Computed values

NbMoNi6 in Pmm2 was studied in r²SCAN, where its cell volume V (8 atoms) equals 94.24 Å³ and its volume per atom equals 11.78 Å³.
NaLiBeI4 in I-4 was studied in r2SCAN+rVV10, where its cell volume V (Z = 2) equals 519.1 Å³.
Within r²SCAN, ordered MnGa0.6Al0.4 in P4/mmm is found to have a cell volume V of 140.2 Å³, a number of atoms in the cell of 10 and a volume per atom of 14.02 Å³.
Hf4Al2CN in P-3m1 was studied in r²SCAN, where its cell volume V equals 128.5 Å³ and its number of formula units Z equals 1.
Ir5Ga3 in Cmmm was studied in r²SCAN, where its cell volume V equals 225.6 Å³ and its number of formula units Z equals 2.
Within r²SCAN, MgVF6 in C2/m is found to have a cell volume V of 630.7 Å³, a number of atoms in the cell of 48 and a volume per atom of 13.14 Å³.
ordered Ge0.25Si0.75 in R3m was studied in PET-MAD-S 1.6 (machine-learned potential), where its cell volume V (hexagonal axes, 24 atoms) equals 498.2 Å³.
rock-salt calcium sulphide in Fm-3m was studied in revPBE, where its cell volume V (Z = 4) equals 191.3 Å³.
Within BLYP, TaRhCu4 in F-43m is found to have a cell volume V of 324.4 Å³, a number of atoms in the cell of 24 and a volume per atom of 13.52 Å³.
Within PBEsol, WTiSi2 in P21/m is found to have a cell volume V (Z = 2) of 113.8 Å³.
ZrV3Co2 in Fmm2 was studied in r²SCAN, where its cell volume V (24 atoms) equals 331.1 Å³.
Cs2SnBrCl3I2 in Cm was studied in PBEsol, where its cell volume V equals 1310 Å³ and its number of formula units Z equals 4.
Within r²SCAN, KZr2Pt3As3 in P3m1 is found to have a cell volume V (Z = 1) of 189.7 Å³ and a volume per atom of 21.08 Å³.
Within PET-MAD-S 1.6 (machine-learned potential), β-MoSi2 in P6222 is found to have a cell volume V of 119.1 Å³ and a number of atoms in the cell of 9.
Within r²SCAN, zirconium boride in Cmmm is found to have a cell volume V of 431.8 Å³ and a number of formula units Z of 14.
Within r²SCAN, Sr2BC2N2(CN) in P21/m is found to have a cell volume V (18 atoms) of 295.7 Å³ and a volume per atom of 16.43 Å³.